DFT results

Ga3AlP3Sb (No. 160) by PET-OMat-S (machine-learned potential) -> unit cell volume (hexagonal axes) 552.4 Å³, number of formula units Z 3
La2AgAuGa4 (No. 38) by HSE06 -> unit cell volume (16 atoms) 340.0 Å³
Ru3Zn (No. 12) by r2SCAN -> unit cell volume 433.9 Å³, number of formula units Z 8
Si4C3Ge (Pmm2) by LDA -> unit cell volume (8 atoms) 104.9 Å³
GaAlN2 (No. 8) by r2SCAN -> cell volume V (16 atoms) 174.5 Å³
ZrBi (No. 194) by r2SCAN -> volume of the conventional unit cell 214.5 Å³, number of atoms in the cell 8
YScInN3 (No. 156) by PET-OMAD-S (machine-learned potential) -> cell volume V (Z = 1) 75.81 Å³
Hf3N4 (Fd-3m) by MS2 -> unit cell volume (Z = 8) 735.4 Å³, volume per atom 13.13 Å³
Li8Pd9Pb3 (No. 166) by PBE -> unit-cell volume (hexagonal axes, Z = 3) 1078 Å³
RhPtNiAl3 (P4mm) by PBEsol -> unit cell volume (Z = 1) 78.47 Å³
GaSb3S3Te3 (No. 6) by r2SCAN+D3(BJ) -> cell volume 274.8 Å³, number of formula units Z 1
CdAs2 (I4122) by PBEsol -> volume of the unit cell 296.6 Å³, number of formula units Z 4
NiMoF6 (No. 148) by MACE-MPA-0 (machine-learned potential) -> unit-cell volume (hexagonal axes) 342.1 Å³, number of formula units Z 3
Heusler YCu2In by PET-OMAD-S (machine-learned potential) -> unit-cell volume 279.5 Å³, number of formula units Z 4
Sn3S2Se (P-3m1) by PET-MAD-S 1.6 (machine-learned potential) -> unit cell volume (Z = 1) 153.6 Å³
Pr (No. 225) by CHGNet 0.3.0 (machine-learned potential) -> unit cell volume (4 atoms) 146.4 Å³
HfTi3N4 (No. 187) by LDA -> cell volume 77.19 Å³, number of atoms in the cell 8
Sn5Ge2Si3 (Imm2) by r2SCAN -> unit cell volume 554.1 Å³, number of formula units Z 2, volume per atom 27.70 Å³
ScInTe2 (R-3m) by vdW-DF -> volume of the unit cell (hexagonal axes, Z = 3) 408.5 Å³, volume per atom 34.04 Å³
RuNi3Si8 (Cmmm) by PBE -> volume of the conventional unit cell (24 atoms) 335.8 Å³
TiFe4Sn (No. 216) by r2SCAN -> volume of the conventional unit cell 331.7 Å³, number of atoms in the cell 24, volume per atom 13.82 Å³
TaB2 (No. 194) by PBEsol -> volume of the conventional unit cell 115.6 Å³, number of atoms in the cell 12, volume per atom 9.631 Å³
LiAgIn2Se3Te (No. 1) by PBEsol -> volume of the conventional unit cell (Z = 1) 223.5 Å³
LiNbO3 (No. 99) by PBEsol -> volume of the conventional unit cell 61.91 Å³, number of formula units Z 1
SrSbAs (No. 8) by r2SCAN+rVV10 -> unit cell volume 344.9 Å³, number of atoms in the cell 12, volume per atom 28.74 Å³
inverse spinel Mg2TiO4 (No. 74) by rigid-ion Morse (force field) -> unit cell volume 307.6 Å³, number of formula units Z 4
BaFe4O7 (P63/m) by PBEsol (remark: not the ground state; doubtful) -> volume of the unit cell 291.6 Å³, number of atoms in the cell 24, volume per atom 12.15 Å³
CdPbAsSb (I212121) by PBEsol -> unit-cell volume (Z = 4) 520.8 Å³, volume per atom 32.55 Å³
K3B2Ta3O12 (No. 189) by SevenNet-l3i5+D3(BJ) (machine-learned potential) -> volume of the unit cell 266.2 Å³, number of formula units Z 1
LaPt2GeSi (No. 129) by MACE-MPA-0 (machine-learned potential) -> unit-cell volume (Z = 2) 191.8 Å³, volume per atom 19.18 Å³
P2H (C2/m) by r2SCAN+rVV10 -> unit cell volume 202.4 Å³, number of formula units Z 4
LaBi2Sb2 (No. 63) by r2SCAN+rVV10 -> volume of the unit cell (20 atoms) 630.2 Å³, volume per atom 31.51 Å³